Simulation summary

According to PBE, zinc-blende BeSe has a volume of the unit cell of 139.4 Å³ and a number of atoms in the cell of 8.
At the MACE-MPA-0 (machine-learned potential) level, Sr5In (space group R32, no. 155) shows a volume of the unit cell (hexagonal axes) of 815.1 Å³ and a number of formula units Z of 3.
At the r²SCAN level, LiInS2 (space group Pna21) shows a volume of the unit cell (Z = 4) of 366.4 Å³.
According to WC, CsBrF2 (space group Pnnm, no. 58) has a volume of the unit cell of 204.6 Å³, a number of formula units Z of 2 and a volume per atom of 25.58 Å³.
According to WC, YNiC2 (space group Amm2, no. 38) has a volume of the unit cell of 95.00 Å³ and a number of formula units Z of 2.
According to PBEsol, Sr2Li2HfSe5 (space group C2/m, no. 12) has a volume of the unit cell of 472.2 Å³ and a number of formula units Z of 2.
According to PET-MAD-S 1.6 (machine-learned potential), LaPtGe2 (space group P21/m, no. 11) has a volume of the unit cell of 169.5 Å³, a number of atoms in the cell of 8 and a volume per atom of 21.18 Å³.
At the r²SCAN level, Tc3Ru (space group Pm-3m, no. 221) shows a volume of the unit cell of 56.28 Å³ and a number of formula units Z of 1.
According to PET-OMat-S (machine-learned potential), B2 ScAg (space group Pm-3m) has a volume of the unit cell of 40.61 Å³ and a number of atoms in the cell of 2.
At the r²SCAN level, DyHgPb (space group P-62m) shows a volume of the unit cell (9 atoms) of 240.2 Å³.
At the r2SCAN+rVV10 level, C4H8AgFN8 (space group P-1, no. 2) shows a volume of the unit cell (Z = 2) of 427.7 Å³.
According to CHGNet 0.3.0 (machine-learned potential), InGaZnO4 (space group R3m) has a volume of the unit cell (hexagonal axes, Z = 3) of 255.6 Å³ and a volume per atom of 12.17 Å³.
At the r²SCAN level, CaCu5V2O12 (space group C2) shows a volume of the unit cell of 387.6 Å³ and a number of formula units Z of 2.
According to PBEsol, MgTiRhIn (space group F-43m, no. 216) has a volume of the unit cell (Z = 4) of 261.2 Å³.
According to r2SCAN+rVV10, C14H14ClN3O (space group P-1, no. 2) has a volume of the unit cell (Z = 2) of 658.7 Å³.
According to PBEsol, GaAlPSb (space group P2/m) has a volume of the unit cell of 197.8 Å³, a number of atoms in the cell of 8 and a volume per atom of 24.73 Å³.
At the PBEsol level, Nb3CrC3 (space group R3m, no. 160) shows a volume of the unit cell (hexagonal axes, Z = 3) of 237.5 Å³ and a volume per atom of 11.31 Å³.
According to r²SCAN, BaMnSc2S5 (space group Pnma) has a volume of the unit cell (36 atoms) of 805.0 Å³.
At the r2SCAN+rVV10 level, MnZn2As2 (space group P-3m1, no. 164) shows a volume of the unit cell (5 atoms) of 91.70 Å³.
According to r2SCAN+rVV10, CaMgPBr (space group R-3m, no. 166) has a volume of the unit cell (hexagonal axes) of 609.6 Å³ and a number of atoms in the cell of 24.
According to r2SCAN+rVV10, Tl2Zn2PuTe4 (space group C2/m) has a volume of the unit cell of 557.6 Å³ and a number of atoms in the cell of 18.
According to HSE06, Cs3AlF6 (space group Fm-3m, no. 225) has a volume of the unit cell (Z = 4) of 813.2 Å³.
According to r2SCAN+rVV10, YCoGaTe5 (space group P-1, no. 2) has a volume of the unit cell of 1901 Å³ and a number of atoms in the cell of 64.
According to PBEsol, rock-salt TiC (space group Fm-3m) has a volume of the unit cell of 79.22 Å³ and a number of formula units Z of 4.
At the r²SCAN level, Cd4SnS4Se (space group R3m, no. 160) shows a volume of the unit cell (hexagonal axes, Z = 3) of 648.0 Å³.
At the r²SCAN level, ZrPt6Sn (space group P4/mmm) shows a volume of the unit cell of 130.5 Å³ and a number of atoms in the cell of 8.
According to r²SCAN, Cs2FeGeSe4 (space group C2) has a volume of the unit cell of 558.9 Å³ and a number of formula units Z of 2.
According to r²SCAN, KScF4 (space group Cmcm, no. 63) has a volume of the unit cell of 403.4 Å³ and a number of formula units Z of 4.
At the PET-OMat-S (machine-learned potential) level, IrPdCuGa (space group F-43m, no. 216) shows a volume of the unit cell of 221.7 Å³ and a number of formula units Z of 4.
According to r2SCAN+rVV10, C15H15N3O5Zn (space group P-1) has a volume of the unit cell of 716.8 Å³ and a number of atoms in the cell of 78.
At the r²SCAN level, CaSr2PdO5 (space group Immm, no. 71) shows a volume of the unit cell (Z = 2) of 259.9 Å³.
At the r²SCAN level, Ti2CuAuSi2 (space group Pmc21, no. 26) shows a volume of the unit cell of 175.7 Å³ and a number of formula units Z of 2.